Q: What does DFT-r2SCAN give for PtPdNiCr [No. 119]?
A: The energy above the convex hull is 60 meV atom⁻¹, the cohesive energy is 4.67 eV/atom, the total DOS at the Fermi energy is 0.90 per eV per atom, the unrenormalized Sommerfeld coefficient γ$_0$ is 8.48 mJ/(mol K²), the ρ$_{calc}$ is 12.54 g cm⁻³ and the DFT+SOC formation energy is -0.182 eV/atom.

In experiments on CrSi2 (P6222), the standard entropy is 58.6 J/(mol K) (298 K).
Task: estimate the DFT-r2SCAN result for CrSi$_2$ (chromium disilicide) [No. 70].
Answer: vibrational entropy at 50 K 0.6 J/(mol K), vibrational entropy at 100 K 6.9 J/(mol K), vibrational entropy at 200 K 30.0 J/(mol K), vibrational entropy at 298 K 51.6 J/(mol K), vibrational entropy at 600 K 98.4 J/(mol K) and vibrational entropy at 1000 K 135.3 J/(mol K)

Task: estimate the DFT-r2SCAN result for Ag$_{17}$Cu$_3$ [No. 1].
Answer: energy above the convex hull 54 meV atom⁻¹, cohesive energy 2.97 eV/atom, total DOS at the Fermi energy 0.25 per eV per atom, unrenormalized Sommerfeld coefficient γ$_0$ 11.8 mJ/(mol K²) and ρ$_{calc}$ 10.2 g cm⁻³

Q: What does PET-OMat, harmonic, on a structure that the potential relaxed and DFT didn't give for IrSn$_2$O$_6$ [No. 31]?
A: The edge ratio ν$_{high}$/ν$_{low}$ of the lowest-lying vibrational band gap predicted by an ML potential (1 for a gapless spectrum) is 1.07, the ZPE (MLIP) is 70.3 meV atom⁻¹ and the vibrational entropy at 298 K by a learned potential is 162.0 J/(mol K).

Task: estimate the PBEsol+DMFT result for Ni$_8$Pd [No. 139].
Answer: electronic specific heat coefficient 218.97 mJ/(mol K²)

Task: estimate the DFT-r2SCAN result for Pd$_5$MgYAs$_2$ [No. 123].
Answer: energy above the convex hull 56 meV atom⁻¹, cohesive energy 4.32 eV/atom, total DOS at the Fermi energy 0.26 per eV per atom, unrenormalized Sommerfeld coefficient γ$_0$ 5.40 mJ/(mol K²) and ρ$_{calc}$ 8.67 g cm⁻³

Q: What does DFT-r2SCAN give for Zr3Be2B4 [C2/m]?
A: The energy above the convex hull is 12 meV atom⁻¹, the cohesive energy is 6.28 eV/atom, the total DOS at the Fermi energy is 0.29 per eV per atom, the unrenormalized Sommerfeld coefficient γ$_0$ is 6.12 mJ/(mol K²) and the ρ$_{calc}$ is 5.52 g cm⁻³.

Task: estimate the a learned potential, quasi-harmonic to first order, at constant pressure, without any electrons' part, on a structure that the potential relaxed and DFT didn't result for PON (phosphorus oxynitride) [No. 76].
Answer: constant-pressure heat capacity at 300 K from a machine-learning potential 41.1 J/(mol K)

Q: What does DFT-r2SCAN give for Pd$_4$TiMg$_3$ [No. 123]?
A: The energy above the convex hull is 7 meV atom⁻¹, the cohesive energy is 3.95 eV/atom, the total DOS at the Fermi energy is 0.60 per eV per atom, the unrenormalized Sommerfeld coefficient γ$_0$ is 11.28 mJ/(mol K²) and the ρ$_{calc}$ is 7.15 g cm⁻³.

Task: estimate the r²SCAN, harmonic, at constant volume result for Rh$_3$BaGe$_2$ [No. 74].
Answer: harmonic heat capacity at 298 K by r2SCAN 142.8 J/(mol K)

Q: What does r²SCAN+rVV10 give for C$_{12}$H$_{18}$BaN$_8$O$_{10}$ [No. 5]?
A: The heat capacity at 50 K and constant volume is 127 J/(mol K), the heat capacity at 100 K and constant volume is 240 J/(mol K), the heat capacity at 200 K and constant volume is 363 J/(mol K), the heat capacity at 298 K and constant volume is 480 J/(mol K), the heat capacity at 600 K and constant volume is 774 J/(mol K) and the heat capacity at 1000 K and constant volume is 965 J/(mol K).

Task: estimate the r²SCAN+U result for Cr$_2$CaBa$_2$O$_6$ [No. 139].
Answer: heat capacity at 50 K and constant volume 35 J/(mol K), heat capacity at 100 K and constant volume 102 J/(mol K), heat capacity at 200 K and constant volume 188 J/(mol K), heat capacity at 298 K and constant volume 227 J/(mol K), heat capacity at 600 K and constant volume 261 J/(mol K) and heat capacity at 1000 K and constant volume 270 J/(mol K)